Simulation summary

Q: What does r2SCAN give for a neutral Si vacancy (site 1 of 3) in Ca2RhPt3Si4 [P-4m2] (40-atom cell)?
A: The mean outward shift of the defect site's first shell of neighbours is 0.057 Å and the largest shift of a host atom is 0.080 Å.

Q: What does r2SCAN give for a neutral Zn vacancy (site 4 of 4) in YSc3Zn8 [P3m1] (36-atom cell)?
A: The mean outward shift of the defect site's first shell of neighbours is -0.002 Å and the largest shift of a host atom is 0.118 Å.

Q: What does r2SCAN give for a neutral palladium-on-selenium antisite (Pd_Se) in Pd3Se2 [R32, rhombohedral] (45-site supercell)?
A: The mean outward shift of the defect site's first shell of neighbours is 0.042 Å and the largest shift of a host atom is 0.166 Å.

Task: estimate the r2SCAN result for a neutral phosphorus vacancy defect (v_P) in BaTiP2S8 [P-3, trigonal] (36-site supercell).
Answer: mean outward shift of the defect site's first shell of neighbours -0.481 Å and largest shift of a host atom 1.996 Å

Q: What does r2SCAN give for a neutral molybdenum vacancy defect (v_Mo) in WMoCuAl5 [P4/mmm, tetragonal] (32-site supercell)?
A: The mean outward shift of the defect site's first shell of neighbours is -0.015 Å and the largest shift of a host atom is 0.139 Å.